r2SCAN meta-GGA run on intermetallic LaCu4Al8 (space group I4/mmm) finished: cell volume per atom = 15 Å³ per atom
r2SCAN meta-GGA run on Bi2ScO4Br (space group P4/mmm) finished: Fröhlich αe = 1.28, binding energy of the large electron polaron = 61.5 meV, Fröhlich hole–LO-phonon coupling constant α = 2.48, Eb of the large hole polaron = 123.8 meV, average energy of the polar LO modes = 48 meV, electronic dielectric constant used for the polaron calculation = 5.65